r²SCAN+rVV10 gives triclinic CoTa₉O₂₄ (cobalt tantalum oxide) (P1) a theoretical density of 8.80 g/cc, a ΔE vs. competing phases of 29 meV/atom and an E_coh per atom of 7.34 eV/atom.